First-principles data

intermetallic MgScZr2 [Pmm2, #25]
functional: DFT-PBEsol
unit cell volume (Z = 1): 89.69 Å³

chromium vanadium oxide Cr7V3O16 [P1, #1]
functional: r²SCAN+U
unit cell volume (Z = 1): 258.2 Å³

Ti2CuPt2 [Fmm2]
functional: PET-OMat-S (machine-learned potential)
conventional cell volume (20 atoms): 299.1 Å³

BeCd2S2Se [P3m1, #156]
functional: DFT-PBE
unit-cell volume (6 atoms): 138.8 Å³
volume per atom: 23.14 Å³

barium tungsten phosphide Ba2W3P3 [P-6m2, #187]
functional: DFT-PBE
unit cell volume: 367.4 Å³
number of formula units Z: 2

Bi3AsS6 [R3m, #160]
functional: r²SCAN+D3(BJ)
volume of the conventional unit cell (hexagonal axes): 737.2 Å³
number of formula units Z: 3
volume per atom: 24.57 Å³

Zr2Nb2Si3Ge [Pm, #6]
functional: PET-MAD-S 1.6 (machine-learned potential)
volume of the unit cell: 133.2 Å³
number of formula units Z: 1

Ni8Ru [I4/mmm]
functional: r²SCAN+rVV10
cell volume (18 atoms): 195.8 Å³
volume per atom: 10.88 Å³

InAl2As3 [P3m1]
functional: DFT-PBEsol
unit cell volume (6 atoms): 147.6 Å³

rubidium palladium rhodium sulfide Rb2PdRh2S4 [Fmmm, #69]
functional: DFT-r2SCAN
volume of the conventional unit cell (Z = 4): 874.1 Å³

Sc4LaZn [Pmma]
functional: DFT-PBEsol
unit cell volume: 296.6 Å³
number of formula units Z: 2

Fe8Co2Si [C2/m]
functional: DFT-r2SCAN
cell volume (22 atoms): 252.3 Å³

Cu2C2N2TeSe [P3m1]
functional: DFT-PBEsol
conventional cell volume: 338.6 Å³
number of formula units Z: 2

zirconium titanium boride ZrTi3B2 [Cm, #8]
functional: HISS
cell volume V: 165.8 Å³
number of formula units Z: 2

lanthanum gold germanide La3AuGe [P-1, #2]
functional: DFT-r2SCAN
cell volume (Z = 2): 300.5 Å³

platinum palladium nickel silicide PtPd3Ni2Si3 [Amm2, #38]
functional: DFT-PBEsol
unit cell volume (Z = 2): 233.5 Å³